Computed values

Within r2SCAN+rVV10, MnIr(110)/ScGe2(010) is found to have a separation work of 4.89 J/m^2, a shortest nearest-neighbor distance across the interface of 2.59 Å and a junction contact potential of -0.309 eV.
rhombohedral Sr3Pd7Ga2 in R-3m, rhombohedral was studied in r2SCAN, where its formation energy equals -0.7 eV per atom.
Within r2SCAN, Sr3CaAl8 in P3m1 is found to have a L* of 80, a CIE a* of 1, a b* of -1 and a chroma C* of 1.
Within r2SCAN, orthorhombic GaCr3N2 in Cmcm, orthorhombic is found to have a ⟨q_Bader⟩(Ga) of -0.55 e, a ⟨q_Bader⟩(Cr) of 1.24 e and a ⟨q_Bader⟩(N) of -1.59 e.
the GaN(000-1)/Ti3Rh5 interface was studied in r2SCAN with HSE06 band edges (remark: this method failed its lab check), where its n-type SBH equals 0.59 eV and its p-type SBH equals 2.56 eV.
Within r2SCAN+rVV10, tetragonal Ba2RuRhSi2 in P-4m2, tetragonal (remark: metallic, and in good metals electrons carry most of the heat) is found to have a bulk-to-shear modulus ratio of 1.59, a longitudinal speed of sound of 3.36 km/s, a sound velocity vT (shear mode) of 1.96 km/s, a Debye-averaged speed of sound of 2.18 km/s, a characteristic Debye temperature Θ of 214 K and a minimum lattice thermal conductivity of 0.44 W/m·K.
Within r2SCAN, Pa2VO6 in Pnnm is found to have a formation energy of -3.5 eV per atom.
Within r2SCAN+rVV10, tetragonal Y2SnTe in P4/mmm, tetragonal is found to have a ħω_p of 2.70 eV, a Fermi-surface rms average of vF of 5.95 ×10⁵ m/s, a ρ0λ product of 42.3 ×10⁻¹⁶ Ω m², a minimum plasma frequency of 2.67 eV, a ħω_p (max) of 2.76 eV and a ρ0λ along the best axis of 41.0 ×10⁻¹⁶ Ω m².
tetragonal LaTaS4 in I41/amd, tetragonal was studied in r2SCAN+rVV10, where its closest Ta–S contact distance equals 2.26 Å and its closest La–S contact distance equals 2.95 Å.
triclinic Mo8CrW in P-1, triclinic was studied in HSEsol, where its V/N equals 15 Å³/atom.
Within PET-MAD, on structures that it relaxed and DFT didn't, tetragonal Zr2CuSb3(001) in P-4m2, tetragonal (remark: on (001), nearest to Cu and Sb) is found to have a MLIP energy of adjacent coadsorbed H2 fragments (MLIP-relaxed structures) of -0.10 eV.
tetragonal La5Pd2Sn in I4/mcm, tetragonal was studied in r2SCAN, where its Fermi-level DOS including spin-orbit effects equals 0.92 per eV per atom.
Within r2SCAN with HSE06 band edges, V_O in monoclinic lanthanum orthoniobate (8f site at (0.15, 0.29, 0.66), most favorable growth conditions for the defect) (remark: further charges may be stable) is found to have a formation energy (charge +2, Fermi level at VBM) of -5.53 eV, a formation energy (charge +1, Fermi level at VBM) of -1.88 eV and a formation energy (charge 0, Fermi level at VBM) of 1.98 eV.
monoclinic Sr2Pb3O8 in C2/m, monoclinic was studied in HSE06, where its theoretical energy band gap equals 2.5 eV.
Within r2SCAN, orthorhombic Ba8In2Sn in Immm, orthorhombic is found to have a local magnetic moment on In of -0.09 Bohr magnetons.
LiYbF4 in I41/a was studied in r2SCAN, where its theoretical energy band gap equals 1.2 eV.